DFT results

Formula, Symmetry, Case, Method, Remark, Relative enthalpy ΔH vs. the body-centered cubic structure [meV atom⁻¹]
rhombohedral aluminum, "R-3m, No. 166", at 5 GPa, DFT-LDA, doubtful: it includes the strain energy of another functional's geometry, -87.67